Calculations on Cd5Hg2S7 (R3m) with SevenNet-l3i5 (machine-learned potential) yield a unit cell volume (hexagonal axes) of 1113 Å³ and a number of formula units Z of 3.
With DFT-PBEsol, we obtain for Ca2 F2 Fe1 O2 (I4/mmm, tetragonal) (remark: doubtful) a unit cell volume (14 atoms) of 170.8 Å³.
With r2SCAN+rVV10, we obtain for Cl1 O3 Rb1 U1 (P21/m, monoclinic) a unit cell volume (Z = 2) of 245.6 Å³.
Calculations on Mg1 S4 Zn3 (P-43m, cubic) with DFT-r2SCAN yield a unit cell volume of 162.6 Å³, a number of atoms in the cell of 8 and a volume per atom of 20.33 Å³.
Calculations on Ge1 Pt2 Si1 (P21/m, monoclinic) with AM05 yield a unit cell volume (8 atoms) of 124.6 Å³.
With DFT-PBEsol, we obtain for Cd2 Ru1 Zn3 (R-3m, rhombohedral) a unit cell volume (hexagonal axes) of 283.4 Å³ and a number of atoms in the cell of 18.
With DFT-PBE, we obtain for strontium titanium oxide (SrTiO3) (Amm2, orthorhombic) a unit cell volume of 124.3 Å³ and a number of atoms in the cell of 10.
With DFT-PBEsol, we obtain for BaSrHfZrO6 (P4/nmm) a unit cell volume of 284.5 Å³, a number of formula units Z of 2 and a volume per atom of 14.23 Å³.
Calculations on Ag1 O6 V2 (P-1, triclinic) with r2SCAN+U+rVV10 yield a unit cell volume of 263.5 Å³ and a number of atoms in the cell of 18.
With HISS, we obtain for Cu1 Hf1 Ni1 Si2 (I-4m2, tetragonal) a unit cell volume of 135.6 Å³, a number of formula units Z of 2 and a volume per atom of 13.56 Å³.
With DFT-PBE, we obtain for ε-elemental iron a unit cell volume (2 atoms) of 20.33 Å³ and a volume per atom of 10.16 Å³.
With SevenNet-l3i5 (machine-learned potential), we obtain for Cl6 Cs2 Cu1 Dy1 (Fm-3m, cubic) a unit cell volume of 1166 Å³ and a number of formula units Z of 4.